| crystal | space group | theory | unit-cell volume (hexagonal axes, Z = 3) [Å³] |
|---|---|---|---|
| Ru5AgCo | #160 | DFT (PBEsol) | 282.8 |